NaY₃SiS₇ in P6₃ by PBEsol, at the ground state's structure → estimated energy separation from the Ce³⁺ 5d state to the conduction band minimum 0.35 eV
orthorhombic AlInN₂(110) [wurtzite (10-10)]/monoclinic HfO₂(101̄) interface by r2SCAN+rVV10 → work of separation per unit area 2.43 J m-2, d_min (film–substrate) 1.81 Å, interface dipole potential step ΔV -0.50 eV
LiAgTcCl₆ in P3̄1c by r2SCAN shifted to the HSE06 gap → refractive index at 589 nm (E ⊥ c) 2.27, refractive index for 589 nm light polarised parallel to the c-axis 2.31
Y₂InN in P6₃/mmc by r2SCAN meta-GGA → average Bader volume of Y 16.0 Å³, average Bader volume of In 36.2 Å³, average Bader volume of N 16.8 Å³
K₅SrTaP₄ in Cc by r2SCAN+rVV10 → E_hull 0.0 meV per atom, energy of cohesion 3.42 eV atom⁻¹, theoretical density 2.89 g/cm^3, SOC-corrected formation energy -0.775 eV atom⁻¹
In₂NpBr₄Cl₂ in C2/m by HSE06 hybrid DFT → calculated bandgap energy 2.41 eV
beta-GaAlO₃, Va(Ga) by r2SCAN with HSE06 band edges → double donor level (2+/1+) above Ev 1.05 eV, double donor level (2+/1+) below Ec 4.08 eV, donor level (1+/0) above Ev 1.24 eV, donor level (1+/0) below Ec 3.90 eV, triple acceptor level (2-/3-) above Ev 2.53 eV, triple acceptor level (2-/3-) below Ec 2.61 eV
Hg7S6Te in R-3m by r2SCAN meta-GGA → calculated bandgap energy 0.00 eV
β-Mg₂Si(110)/tetragonal HfO₂(100) interface by r2SCAN+rVV10 → work of separation per unit area 1.51 J m-2, d_min (film–substrate) 1.94 Å, interface dipole potential step ΔV 1.69 eV
SrMn2V2O8 in I41cd by r2SCAN meta-GGA → mean Mn spin magnetic moment including the spin polarization it induces 4.93 μ_B
cubic perovskite SrHfO₃, at a pressure of 10 GPa by BLYP → softest optical mode frequency at q = 0 (negative if unstable) 45.86 1/cm, ε∞ (isotropic average) 4.261, directionally averaged long-wavelength refractive index 2.064, Δn (ne − no) 0.000
rutile HfO2 in P42/mnm by r2SCAN meta-GGA → largest normal-mode wavenumber at the simulation cell's Brillouin-zone center 801.2 1/cm
KCaMnBr₅ in C2/c by r2SCAN+U+rVV10 → hole effective mass at 11° from [101] 1.8 mₑ, hole effective mass at 6° from [101̄] 5.9 mₑ
BaMg₃O₄ in Cmmm by vdW-DF2 → ΔEf -2.70 eV atom⁻¹
a-P₀.₉Ti₀.₁O₂.₄₅ on Ge₇Sn by r2SCAN meta-GGA (remark: a learned potential made the glass; this method failed its lab check) → insulator mass density ρ 1.925 g/cm^3, insulator's high-frequency relative permittivity ε∞ 2.111
Ca5Ga2Si in I4/mcm by r2SCAN meta-GGA → DOS at EF 0.63 per eV per atom